Crystal, Symmetry, Method, Remark, B/G, Longitudinal elastic wave velocity (vl) [km/s], Transverse elastic wave velocity vt [km/s], Debye velocity [km/s], θD [K], Minimum lattice thermal conductivity [W/(m·K)]
La3As2Se, Immm, r2SCAN+rVV10, "metallic, and in good metals electrons carry most of the heat", 1.69, 4.62, 2.65, 2.95, 286, 0.59
ZnGa2S4 (zinc thiogallate), No. 121, DFT-r2SCAN, -, 1.66, 5.03, 2.90, 3.22, 349, 0.80
Ca4SmO(BO3)3 (SmCOB), No. 8, DFT-r2SCAN, -, 2.56, 6.64, 3.36, 3.77, 482, 1.4
SrPdSnGe2, No. 107, DFT-r2SCAN, "metallic, and in good metals electrons carry most of the heat", 3.13, 3.96, 1.88, 2.11, 222, 0.54